Simulation summary

Am₂Ge₂O₇ in Fd3̄m, T = 600 K | r²SCAN | κ_L 4.0 W m⁻¹ K⁻¹ | phonon thermal conductivity of the isotopically pure crystal 4.0 W m⁻¹ K⁻¹ | lattice thermal conductivity κ_L for 100 nm grains 3.1 W m⁻¹ K⁻¹ | lattice component of thermal diffusivity 1.2 mm²/s | ρc_v 3.30 MJ/(m³ K) | anharmonic linewidth/frequency (heat-capacity-weighted, %) 4.2
Sr2MnSn2O8 in C2/m, at 600 K | r2SCAN+U | lattice thermal conductivity (κ_l) along [100] 3.7 W m⁻¹ K⁻¹ | phonon thermal conductivity along b 5.6 W m⁻¹ K⁻¹ | lattice thermal conductivity along the c axis 4.9 W m⁻¹ K⁻¹